DFT results

Compound	Space group	Method	Result
SrCa4La3	Im-3m	PET-OMAD-S (machine-learned potential)	unit cell volume 624.5 Å³; number of formula units Z 2
PtPd₅Ta₄	Cmmm	vdW-DF2	unit cell volume 351.9 Å³; number of formula units Z 2; volume per atom 17.60 Å³
CoMn₂O₃	Immm	rigid-ion Morse (force field)	unit cell volume (12 atoms) 125.7 Å³
Pt₅La	P6/mmm	r²SCAN	unit cell volume 112.1 Å³; number of atoms in the cell 6
MoScO₃	R3̄	r²SCAN	unit cell volume (hexagonal axes) 350.4 Å³; number of formula units Z 6; volume per atom 11.68 Å³
Sc2NiSe	Cmcm	r²SCAN	unit cell volume (Z = 4) 297.0 Å³; volume per atom 18.56 Å³
SnBeNa₂P₂	P3m1	DFT-LDA	unit cell volume (6 atoms) 121.2 Å³
Sc3Pt4Zn2	C2/m	r²SCAN+rVV10	unit cell volume 300.5 Å³; number of atoms in the cell 18